NbWB₂ [P1̄] | PET-OMAD-S (machine-learned potential) | energy relative to the Amm2 ordering 4.380 meV per atom